a-Sb0.32Se0.3Ge0.25Ga0.13 by r2SCAN+rVV10 (remark: a learned potential made the glass) -> phonon entropy Sph (T = 300 K) 4.94 k_B per atom, energy of zero-point motion 25.0 meV/atom
Ga3Ni2La3 (P-62m, no. 189) by r²SCAN -> energy above the ground-state hull 182 meV/atom, E_coh 4.15 eV per atom, electronic density of states at the Fermi level N(EF) 0.77 per eV per atom, bare linear specific-heat coefficient γb 14.56 mJ/(mol K²), mass density 6.91 g/cm^3
Y3Se2 (P-3m1, no. 164) by r2SCAN+rVV10 -> energy above the ground-state hull 39 meV/atom, E_coh 5.29 eV per atom, electronic density of states at the Fermi level N(EF) 0.60 per eV per atom, bare linear specific-heat coefficient γb 7.05 mJ/(mol K²), mass density 5.38 g/cm^3
AlNiTe (R3m, no. 160) by r2SCAN+rVV10 -> energy above the ground-state hull 22 meV/atom, E_coh 4.21 eV per atom, electronic density of states at the Fermi level N(EF) 0.21 per eV per atom, bare linear specific-heat coefficient γb 1.47 mJ/(mol K²), mass density 6.02 g/cm^3, formation energy per atom including spin-orbit coupling -0.486 eV per atom